DFT results

formula & symmetry & system & theory & lower wavelength bound of a waveguide's anomalous-dispersion regime [nm] \\
\hline
Ba2 Ca1 O6 Te1 & Fm-3m & gap: own & MPB, on r2SCAN & 619 \\
Be1 Li1 P1 S4 & I-4 & - & MPB, on r2SCAN with the gap of HSE06 & 645 \\